Compound, Space group, Theory, Result
ZnNa2P2O7, No. 136, r2SCAN, hole mass (in the ab plane) 4.2 m_e; hole mass (along c) 1.7 m_e
Fr3RbTe2O6, No. 164, r2SCAN+rVV10, hole mass (in the ab plane) 15 m_e; hole mass (along c) 1.4 m_e
Au2NaCs3P2, No. 6, r2SCAN+rVV10, hole mass (along b) 1.7 m_e; hole mass (at 4° from c) 2.3 m_e; hole mass (at 4° from the normal to the bc plane) 7.2 m_e
UNa2GeTe4, No. 10, r2SCAN+rVV10, hole mass (along b) 0.33 m_e; hole mass (along a) 11 m_e; hole mass (normal to the ab plane) 22 m_e
X2-Y2SiO5, No. 15, r2SCAN, hole mass (along c) 1.5 m_e; hole mass (along b) 19 m_e
C11H15N3O4S, No. 2, r2SCAN+rVV10, hole mass (at 7° from [110]) 3.0 m_e; hole mass (at 18° from [101]) 9.3 m_e; hole mass (at 20° from [1−1−1]) 30 m_e
FeYBa2O5, No. 14, r2SCAN+U, hole mass (along b) 13 m_e; hole mass (at 3° from c) 20 m_e; hole mass (at 3° from the normal to the bc plane) 31 m_e
Mg2TaMoO6, P21/m, r2SCAN+U, hole mass (along b) 2.3 m_e; hole mass (at 12° from the normal to the ab plane) 6.9 m_e; hole mass (at 12° from a) 20 m_e
SnScAuS3, No. 62, r2SCAN, hole mass (along a) 0.29 m_e; hole mass (along c) 1.2 m_e; hole mass (along b) 1.3 m_e
CsYSnCl6, P312, r2SCAN+rVV10, hole mass (in the ab plane) 7.0 m_e; hole mass (along c) 33 m_e
InBa3Sb3, No. 62, r2SCAN+rVV10, hole mass (along b) 0.23 m_e; hole mass (along c) 0.70 m_e; hole mass (along a) 1.1 m_e
RbSb2, No. 12, r2SCAN+rVV10, hole mass (at 7° from the normal to the ab plane) 0.40 m_e; hole mass (at 7° from a) 0.83 m_e; hole mass (along b) 1.4 m_e